Computed values

Formula	Symmetry	Case	Method	Remark	Result
ordered Mg0.5Zn0.5	Cmcm	-	DFT-r2SCAN	-	DOS(E_F) 0.28 per eV per atom
MgW0.65Mo0.35O4	P2/c	random alloy	DFT-HSE06	-	calculated band-gap energy 4.29 eV
amorphous O-Al-Si (25 at.% Al and 12.5 at.% Si, balance O)	-	interstitial C atom, average over sites	DFT-HSE06	this method missed its lab check; a learned potential made the glass; HSE06 spreads holes too much in silica	ε_vert(0→+1) − E_VBM 0.58 eV; E_CBM − ε_vert(0→+1) 5.16 eV; ε_vert(-1→0) − E_VBM 2.04 eV; E_CBM − ε_vert(-1→0) 3.70 eV; ε_vert(-2→-1) − E_VBM 2.52 eV; E_CBM − ε_vert(-2→-1) 3.21 eV
C8H8N6NiS2	P2_1/c	-	r2SCAN+rVV10	-	energy above hull (E_hull) 195 meV atom⁻¹; atomization energy per atom 4.84 eV per atom; D_calc 1.89 g/cm3
BaAg2Pa2S7	I4/mmm	-	r2SCAN+rVV10	-	number of electrons in occupied 4d states per Ag atom 9.8; VBM-referenced center of mass of the occupied Ag 4d partial DOS -4.09 eV; number of electrons in occupied 5p states per Ba atom 6.0; VBM-referenced center of mass of the occupied Ba 5p partial DOS -13.87 eV; number of electrons in occupied 6d states per Pa atom 2.8; number of electrons in occupied 5f states per Pa atom 1.7
ZrMoNi2Ge4	P4mm	-	MACE-MPA-0 (machine-learned potential)	-	lowest zone-centre optic mode frequency (negative when imaginary) 99.08 cm-1
MgCoSi3	Cmmm	-	DFT-r2SCAN	-	R at λ = 450 nm 43 %; R at λ = 550 nm 44 %; R at λ = 633 nm 48 %; R at λ = 650 nm 50 %
Hf3Rh5	Pbam	-	DFT-r2SCAN	-	stiffness coefficient c44 88.9 GPa; stiffness coefficient c55 86.5 GPa; stiffness coefficient c66 52.3 GPa